Calculated properties

formula; symmetry; case; functional; remark; result
rhombohedral InGaZnO4(11-20) with a rhombohedral PtCoO2(0001) overlayer; -; -; r²SCAN+rVV10 with HSE06 band edges; this method failed a lab check: a barrier's change between two metals on one substrate; "electron barrier 0.42 eV; hole barrier 2.56 eV"
trigonal YAlTeO6; P-31c; -; GW (G0W0 from r²SCAN); -; calculated band gap 6.60 eV
orthorhombic Mg14AlBi; Amm2; -; r2SCAN; -; "field gradient Vzz (Al) 1.90 ×10²¹ V/m²; field gradient's asymmetry (Al) 0.00; quadrupole coupling size (Al) 6.74 MHz; highest NQR line (Al) 2.02 MHz; field gradient Vzz (Bi) -11.4 ×10²¹ V/m²; field gradient's asymmetry (Bi) 0.46"
Rb2Ag2PuTe4; C2/m; -; r²SCAN+rVV10; -; "band centre from the valence band top (filled shells, Pu 5f) -1.38 eV; electrons per atom (filled shells, Te 5s) 1.7; band centre from the valence band top (filled shells, Te 5s) -10.55 eV; electrons per atom (filled shells, Te 5p) 4.7; band centre from the valence band top (filled shells, Te 5p) -1.98 eV"
hexagonal Pd6Sn2S; P-62m; -; r2SCAN; -; "plasma frequency 3.94 eV; rms Fermi velocity 5.82 ×10⁵ m/s; resistivity times mean free path 19.1 ×10⁻¹⁶ Ω m²; lowest plasma frequency 3.88 eV; highest plasma frequency 4.05 eV; resistivity times mean free path along best axis 17.2 ×10⁻¹⁶ Ω m²"
orthorhombic In4PAs2Sb; Pmm2; -; PBEsol; -; "lowest optical phonon at the zone centre (negative if imaginary) 39.43 cm⁻¹; mean lattice thermal conductivity at 300 K with a single isotope of each element 11.27 W/(m K)"
rhombohedral TiNb2Ru4Al; R-3m; C_i[0], calculated in a cell of 32 atoms; PBEsol; -; density of states within about 0.4 eV of the Fermi level 0.402 states/eV per atom
orthorhombic MoO3; Cmcm; (111) surface plane, outermost layer a half layer of O, subsurface O and O; r2SCAN; -; outer atoms move out from slab middle (O) -0.01 Å
alpha-PtO2; P-3m1; mobile holes (h⁺); r²SCAN + spin-orbit coupling; -; "highest power factor over relaxation time (300 K) 28 ×10¹⁰ W/(m K² s); highest power factor over relaxation time (600 K) 47 ×10¹⁰ W/(m K² s); highest power factor over relaxation time (900 K) 60 ×10¹⁰ W/(m K² s)"
monoclinic Cs2ZnGe3S8; P21/c; -; PBE+D3; it relaxed far from the starting structure; calculated least direct gap 2.07 eV
KNbS4; C2/c; -; r²SCAN+rVV10; -; "field gradient Vzz (K) -0.92 ×10²¹ V/m²; field gradient's asymmetry (K) 0.34; quadrupole coupling size (K) 1.34 MHz; highest NQR line (K) 0.680 MHz; field gradient Vzz (Nb) 7.62 ×10²¹ V/m²; field gradient's asymmetry (Nb) 0.95"
rhombohedral Fe6ZrGe4; R-3m; (0001) surface plane, film thickness 6.6 Å; r2SCAN; not the ground state; net magnetic moment 1.55 μB/atom
alpha-cristobalite GeO2; P41212; V_Ge[0], calculated in a cell of 24 atoms; r2SCAN; -; net spin moment of the cell 4 μB
monoclinic InAlPAs; Cm; (010) surface plane, film thickness 10.2 Å; TM; -; calculated smallest direct gap 1.334 eV
trigonal RuTi2O6; P312; (0001) plane strained biaxially by -1.5%; r2SCAN; -; volume 10.2 Å³/atom
hexagonal Y3Mg3PdCuAg; P-6; -; r2SCAN; -; "absorption of a small sphere in water (400 to 700 nm) 25 μm²/μm³; absorption of a small sphere in water (700 to 1350 nm) 5.4 μm²/μm³"
orthorhombic Sc3S4; Cmmm; -; r²SCAN with the coupling to phonons; -; Sommerfeld coefficient γ in r2SCAN, with any correction for spin-orbit coupling 5.25 mJ/(mol K²)
tetragonal Dy2InGe2; P4/mbm; -; r2SCAN; -; formation energy -0.81 eV/atom
hexagonal SrAg2Al3; P6/mmm; in the unit cell of SrPd2Al3; HISS; -; calculated band gap 0.00 eV
Sc5Al; Cmmm; -; r2SCAN; metallic, and in good metals electrons carry most of the heat; "bulk over shear modulus 1.51; longitudinal sound speed 6.22 km/s; transverse sound speed 3.69 km/s; mean sound speed 4.09 km/s; Debye temperature 428 K; minimum lattice thermal conductivity 0.94 W/(m K)"
monoclinic SnI2O6F2; P21; -; r²SCAN+rVV10; -; bulk modulus 42 GPa
hexagonal Ti9Cr4Ni; P63/mmc; -; r2SCAN; -; "electrons per atom (filled shells, Ti 3d) 2.9; band centre from the Fermi level (filled shells, Ti 3d) -1.36 eV; electrons per atom (filled shells, Cr 3d) 5.2; band centre from the Fermi level (filled shells, Cr 3d) -1.79 eV; electrons per atom (filled shells, Ni 3d) 8.8; band centre from the Fermi level (filled shells, Ni 3d) -3.00 eV"
rhombohedral Y3InO6; R-3; temp. 300 K; r2SCAN; -; "cubic forces at classical thermal displacements percent of harmonic 15; four phonon percent of heat carrying phonons scattering 2; tunnelling percent of conductivity 4"
triclinic LiAlSnF8; P-1; -; r2SCAN; -; bulk modulus 16 GPa
LiCaI3; P21/m; -; r²SCAN+rVV10 shifted to the HSE06 gap; -; "refractive index at long wavelengths 1.88; electronic permittivity 3.55; refractive index at 589 nm 1.93; birefringence at long wavelengths 0.017; birefringence at 589 nm 0.020; Abbe number 26"
rhombohedral InGaAsP; R3m; temp. 600 K; r²SCAN+rVV10; -; "median free path (heat carriers) 110 nm; median speed (heat carriers) 2.5 km/s; median lifetime (heat carriers) 44 ps"
Ni4CuIn; F-43m; Ag substituting for Ni, 1 in 16; OFR2; "not the ground state; doubtful"; density of states within about 0.4 eV of the Fermi level 0.994 states/eV per atom
orthorhombic C2N2O; Cmce; -; r²SCAN+rVV10; -; volume 16.7 Å³/atom
orthorhombic Ti3MoZn2; Cmmm; -; r2SCAN; -; bulk modulus 135 GPa
cubic Mg3CdS4; P-43m; N_S; the study of a defect (r²SCAN, against HSE06's band edges); -; defect's formation energy in mid-gap, under the growth that favours it 2.61 eV
cubic BeZn3S4; P-43m; -; r2SCAN; -; "lowest optical phonon at the zone centre (negative if imaginary) 97.13 cm⁻¹; mean lattice thermal conductivity at 300 K 18.41 W/(m K); mean lattice thermal conductivity at 300 K with a single isotope of each element 19.89 W/(m K)"
epsilon-TaN; P-62m; temp. 600 K; r2SCAN; -; "median speed (heat carriers along the best direction) 1.5 km/s; median lifetime (heat carriers along the best direction) 55 ps"